| compound | functional | remark | ε(0) |
|---|---|---|---|
| non-crystalline germanium-selenium (21 at.% Ge and 79 at.% Se) | DFT (r2SCAN) | a learned potential made the glass | 7.214 |
| non-crystalline Hf-Ti-Al-Y-O (cation ratio Hf:Ti:Al:Y = 31:28:23:18) | DFT (r2SCAN) | a learned potential made the glass | 17.717 |
| non-crystalline Hf15.5Zr10.7La10.3Al3.2O34.9N25.3 | DFT (r2SCAN) | a learned potential made the glass | 23.781 |
| non-crystalline Si/Mg-doped In2O3 (8 cation % Si and 7 cation % Mg) | DFT (r2SCAN) | a learned potential made the glass | 14.566 |
| non-crystalline Hf-Al-La-O (cation ratio Hf:Al:La = 46:34:20) | DFT (r2SCAN) | a learned potential made the glass | 18.434 |
| non-crystalline Si-Sr-Al-O (cation ratio Si:Sr:Al = 51:34:15) | DFT (r2SCAN) | a learned potential made the glass | 8.368 |
| non-crystalline Ti-Zr-Si-Nb-O (cation ratio Ti:Zr:Si:Nb = 30:28:26:16) | DFT (r2SCAN) | a learned potential made the glass | 16.629 |
| non-crystalline Si33.6Ca7.9O25.1N33.3 | DFT (r2SCAN) | a learned potential made the glass | 8.246 |
| non-crystalline Si20.9B19.3O37.7N22.1 | DFT (r2SCAN) | a learned potential made the glass | 4.495 |
| amorphous Nb11Te89 oxide | DFT (r2SCAN) | a learned potential made the glass | 24.612 |
| amorphous Si53Al47 oxynitride with 24% N | DFT (r2SCAN) | a learned potential made the glass | 6.871 |
| non-crystalline germanium-silicon-selenium (28 at.% Ge, 10 at.% Si and 62 at.% Se) | DFT (r2SCAN) | a learned potential made the glass | 10.832 |